Simulation summary

Formula & Symmetry & Functional & Result \\
\hline
Fe₁₀ScY & Pmmm & r2SCAN meta-GGA & mean Bader charge (Y) 1.66 e; mean Bader charge (Sc) 1.60 e; mean Bader charge (Fe) -0.33 e \\
GaPr₂ & Pnma & r2SCAN meta-GGA & mean Bader charge (Pr) 0.91 e; mean Bader charge (Ga) -1.81 e \\
Ni2CuB2 & P4/mbm & r2SCAN meta-GGA & mean Bader charge (Ni) 0.17 e; mean Bader charge (Cu) 0.19 e; mean Bader charge (B) -0.26 e \\
RbPb2InCl8 & P2/m & r²SCAN+rVV10 & mean Bader charge (Rb) 0.86 e; mean Bader charge (Pb) 1.36 e; mean Bader charge (In) 1.76 e; mean Bader charge (Cl) -0.67 e \\
Ag₄Ge₄Sc₃ & Immm & r2SCAN meta-GGA & mean Bader charge (Sc) 1.58 e; mean Bader charge (Ag) -0.42 e; mean Bader charge (Ge) -0.77 e \\
CdSe₄Tl₂ & I4̄ & r²SCAN+rVV10 & mean Bader charge (Tl) 0.72 e; mean Bader charge (Cd) 0.76 e; mean Bader charge (Se) -0.55 e \\
C₃NO₄Sc₈ & R3̄m & r2SCAN meta-GGA & mean Bader charge (Sc) 1.80 e; mean Bader charge (C) -2.15 e; mean Bader charge (O) -1.50 e; mean Bader charge (N) -1.92 e \\
Fr₂N₂O₅ & Ima2 & r2SCAN meta-GGA & mean Bader charge (Fr) 0.93 e; mean Bader charge (N) 0.67 e; mean Bader charge (O) -0.64 e \\
PdRhY₂ & P4/mmm & r2SCAN meta-GGA & mean Bader charge (Y) 1.63 e; mean Bader charge (Rh) -1.73 e; mean Bader charge (Pd) -1.53 e \\
La₂Mn₄O₁₁Sr₂ & I4/mmm & r²SCAN+U & mean Bader charge (Sr) 1.61 e; mean Bader charge (La) 2.17 e; mean Bader charge (Mn) 1.75 e; mean Bader charge (O) -1.32 e \\
FeIr₄Rh₃ & C2/m & r2SCAN meta-GGA & mean Bader charge (Fe) 0.80 e; mean Bader charge (Rh) 0.03 e; mean Bader charge (Ir) -0.22 e \\
GaRhScZn & F4̄3m & r2SCAN meta-GGA & mean Bader charge (Sc) 1.49 e; mean Bader charge (Rh) -1.15 e; mean Bader charge (Zn) -0.09 e; mean Bader charge (Ga) -0.25 e \\